Calculated properties

We ran PBEsol on HfZr₂TiO₈ (#21) and found that its unit cell volume is 321.1 Å³ and its number of formula units Z is 2. We ran MACE-MPA-0+D3(BJ) (machine-learned potential) on InGaCdO₄ (#160) and found that its unit cell volume (hexagonal axes) is 274.1 Å³, its number of formula units Z is 3 and its volume per atom is 13.05 Å³. We ran vdW-DF on Li3MoO3H3 (R3) and found that its unit cell volume (hexagonal axes) is 318.1 Å³, its number of formula units Z is 3 and its volume per atom is 10.60 Å³. We ran PET-OMAD-S+D3(BJ) (machine-learned potential) on Ga4Se3S (P3m1) and found that its unit cell volume is 177.9 Å³, its number of formula units Z is 1 and its volume per atom is 22.24 Å³. When CdZnPb2Sb4 (I-4) is calculated with LDA, the conventional cell volume is 522.0 Å³ and the number of formula units Z is 2. We ran PBEsol on Hg₂Zn₃SeS₃Te (#6) and found that its volume of the unit cell is 480.9 Å³, its number of formula units Z is 2 and its volume per atom is 24.05 Å³. We ran HSEsol on Hf₆Nb₂CrIn₃ (#65) and found that its volume of the conventional unit cell is 476.7 Å³, its number of atoms in the cell is 24 and its volume per atom is 19.86 Å³. We ran PBEsol on Co₅AgNi₄ (#156) and found that its conventional cell volume (Z = 1) is 110.8 Å³.